With r2SCAN+rVV10, we obtain for Nb2 O5 Si1 (space group P-1) a calculated density of 5.21 g/cm^3, an E_hull (compound itself excluded from the hull) of 1 meV/atom and an E_coh per atom of 6.85 eV/atom.
Calculations on C6H6Cl5NZr (space group P21/c) with r2SCAN+rVV10 yield a volume per atom of 15.0 Å³ per atom.
Calculations on Te4 V1 Zr1 (space group P2/m) with r2SCAN+rVV10 yield a Zr 4d PDOS at E_F (states/eV/Zr atom) of 0.19, a V 3d PDOS at E_F (states/eV/V atom) of 0.77, a Te 5s PDOS at E_F (states/eV/Te atom) of 0.008 and a Te 5p PDOS at E_F (states/eV/Te atom) of 0.28.
With WC, we obtain for Pt1 Y2 Zn1 (space group P4/mmm) a wavenumber of the lowest-lying optical phonon at the Brillouin zone centre (negative if imaginary) of 82.66 cm-1.